Simulation summary

r2SCAN+rVV10 and r2SCAN predicts that Mg2Al2Se5 (P-3m1) has a conduction-band Fröhlich electron–phonon coupling constant of 0.693, an electron polaron binding energy of 27 meV, an electron-polaron mass m_pol of 0.24 m₀ and a mean energy of the longitudinal polar phonons of 38 meV. DFT (r2SCAN) gives beta1-K2ThF6 a conduction-band Fröhlich electron–phonon coupling constant of 9.47, a hole Fröhlich coupling constant of 13.8 and a mean energy of the longitudinal polar phonons of 46 meV.